{"compound": "KTlGe2I6", "space_group": "#225", "method": "r2SCAN", "magnetic moment [μB per formula unit]": 0.00}
{"compound": "Mn3GaN", "space_group": "P4/mmm", "method": "HSE12s", "remark": "not the ground state", "total magnetic moment [μB/formula unit]": 0.00}